Calculated properties

PbSnS3 (space group Pnma); r2SCAN + spin-orbit coupling (remark: The undoped crystal's own electrons and holes change the coefficient by 10 μV/K or more up to 10¹⁸ per cm³ at 900 K, and the second set's often at heavier doping and lower temperature too. Those values hang on the gap, and on giving electrons and holes the same relaxation time. r2SCAN usually makes a gap too narrow. HSE06 gives these bands a gap of 1.56 eV); undoped conductivity over relaxation time (600 K): 0.00012 ×10¹⁸ per Ω m s; undoped conductivity over relaxation time (900 K): 0.0091 ×10¹⁸ per Ω m s
AgAuP₃ (space group C2/m); r2SCAN + spin-orbit coupling (remark: The undoped crystal's own electrons and holes change the coefficient by 10 μV/K or more up to 10¹⁸ per cm³ at 300 K, up to 10¹⁹ at 600 K and up to 10²⁰ at 900 K, and the second set's often at heavier doping and lower temperature too. Those values, of which some even have their sign reversed, hang on the gap, and on giving electrons and holes the same relaxation time. r2SCAN usually makes a gap too narrow. HSE06 gives these bands a gap of 0.56 eV); undoped conductivity over relaxation time (third, 300 K): 0.021 ×10¹⁸ per Ω m s; undoped conductivity over relaxation time (third, 600 K): 0.32 ×10¹⁸ per Ω m s; undoped conductivity over relaxation time (third, 900 K): 1.0 ×10¹⁸ per Ω m s
Rb₂Au₃Tl (space group Pmma); HSE06 + spin-orbit coupling; undoped conductivity over relaxation time (c, 300 K): 46 ×10¹⁸ per Ω m s; undoped conductivity over relaxation time (c, 600 K): 47 ×10¹⁸ per Ω m s; undoped conductivity over relaxation time (c, 900 K): 49 ×10¹⁸ per Ω m s
ZrAl3-type Pd3Tl (space group I4/mmm); r2SCAN + spin-orbit coupling (remark: The undoped crystal's own electrons and holes change the coefficient by 10 μV/K or more up to 10²¹ per cm³ at 300 K, up to 10²¹ at 600 K and up to 10²¹ at 900 K, and the second set's often at heavier doping and lower temperature too. Those values, of which some even have their sign reversed, hang on the overlap, and on giving electrons and holes the same relaxation time); undoped conductivity over relaxation time (300 K): 120 ×10¹⁸ per Ω m s; undoped conductivity over relaxation time (600 K): 120 ×10¹⁸ per Ω m s; undoped conductivity over relaxation time (900 K): 130 ×10¹⁸ per Ω m s
Ba₂SrIn₂As₄ (space group C2/m); r2SCAN + spin-orbit coupling (remark: The undoped crystal's own electrons and holes change the coefficient by 10 μV/K or more up to 10¹⁸ per cm³ at 600 K and up to 10¹⁹ at 900 K, and the second set's often at heavier doping and lower temperature too. Those values, of which some even have their sign reversed, hang on the gap, and on giving electrons and holes the same relaxation time. r2SCAN usually makes a gap too narrow. HSE06 gives these bands a gap of 0.73 eV); undoped conductivity over relaxation time (third, 300 K): 0.00011 ×10¹⁸ per Ω m s; undoped conductivity over relaxation time (third, 600 K): 0.025 ×10¹⁸ per Ω m s; undoped conductivity over relaxation time (third, 900 K): 0.17 ×10¹⁸ per Ω m s
Ag₂GeSe₂S (space group Cmc2₁); r2SCAN + spin-orbit coupling (remark: The undoped crystal's own electrons and holes change the coefficient by 10 μV/K or more up to 10¹⁸ per cm³ at 600 K and up to 10¹⁹ at 900 K, and the second set's often at heavier doping and lower temperature too. Those values, of which some even have their sign reversed, hang on the gap, and on giving electrons and holes the same relaxation time. r2SCAN usually makes a gap too narrow. HSE06 gives these bands a gap of 1.05 eV); undoped conductivity over relaxation time (c, 300 K): 0.00019 ×10¹⁸ per Ω m s; undoped conductivity over relaxation time (c, 600 K): 0.051 ×10¹⁸ per Ω m s; undoped conductivity over relaxation time (c, 900 K): 0.41 ×10¹⁸ per Ω m s
Ag3BiS3 (space group R3c); HSE06 + spin-orbit coupling; undoped conductivity over relaxation time (a, 900 K): 0.0026 ×10¹⁸ per Ω m s; undoped conductivity over relaxation time (c, 900 K): 0.0021 ×10¹⁸ per Ω m s
BiCdS₂Br (space group C2/m); r2SCAN + spin-orbit coupling; undoped conductivity over relaxation time (900 K): 0.00023 ×10¹⁸ per Ω m s
SrZn₂N₂ (space group P3̄m1); r2SCAN + spin-orbit coupling (remark: The undoped crystal's own electrons and holes change the coefficient by 10 μV/K or more up to 10¹⁸ per cm³ at 900 K, and the second set's often at heavier doping and lower temperature too. Those values hang on the gap, and on giving electrons and holes the same relaxation time. r2SCAN usually makes a gap too narrow. HSE06 gives these bands a gap of 1.65 eV); undoped conductivity over relaxation time (a, 600 K): 0.00059 ×10¹⁸ per Ω m s; undoped conductivity over relaxation time (a, 900 K): 0.022 ×10¹⁸ per Ω m s; undoped conductivity over relaxation time (c, 600 K): 0.00049 ×10¹⁸ per Ω m s; undoped conductivity over relaxation time (c, 900 K): 0.019 ×10¹⁸ per Ω m s
Ag₄Hg₃Sn₂Se₉ (space group P1); r2SCAN + spin-orbit coupling (remark: The undoped crystal's own electrons and holes change the coefficient by 10 μV/K or more up to 10¹⁸ per cm³ at 600 K and up to 10¹⁹ at 900 K, and the second set's often at heavier doping and lower temperature too. Those values, of which some even have their sign reversed, hang on the gap, and on giving electrons and holes the same relaxation time. r2SCAN usually makes a gap too narrow. HSE06 gives these bands a gap of 0.95 eV); undoped conductivity over relaxation time (best conducting, 300 K): 8.3e-05 ×10¹⁸ per Ω m s; undoped conductivity over relaxation time (best conducting, 600 K): 0.036 ×10¹⁸ per Ω m s; undoped conductivity over relaxation time (best conducting, 900 K): 0.34 ×10¹⁸ per Ω m s; undoped conductivity over relaxation time (second, 300 K): 6.8e-05 ×10¹⁸ per Ω m s; undoped conductivity over relaxation time (second, 600 K): 0.034 ×10¹⁸ per Ω m s; undoped conductivity over relaxation time (second, 900 K): 0.34 ×10¹⁸ per Ω m s
ThGa₂ (space group I4₁/amd); r2SCAN + spin-orbit coupling (remark: The undoped crystal's own electrons and holes change the coefficient by 10 μV/K or more up to 10²⁰ per cm³ at 300 K, up to 10²⁰ at 600 K and up to 10²¹ at 900 K, and the second set's often at heavier doping and lower temperature too. Those values hang on the overlap, and on giving electrons and holes the same relaxation time. r2SCAN can close a real gap. HSE06 gives these bands no gap); undoped conductivity over relaxation time (300 K): 29 ×10¹⁸ per Ω m s; undoped conductivity over relaxation time (600 K): 57 ×10¹⁸ per Ω m s; undoped conductivity over relaxation time (900 K): 84 ×10¹⁸ per Ω m s
ordered Cd₀.₅Zn₀.₅GeP₂ (space group I4̄); HSE06 + spin-orbit coupling; undoped conductivity over relaxation time (a, 900 K): 9.5e-05 ×10¹⁸ per Ω m s; undoped conductivity over relaxation time (c, 900 K): 8.9e-05 ×10¹⁸ per Ω m s